DFT results

r²SCAN predicts that W3Pb (P4/nmm) has a density of 16.22 g/cc, an energy relative to competing phases of 50 meV/atom and a density of states at the Fermi level of 0.42 per eV per atom.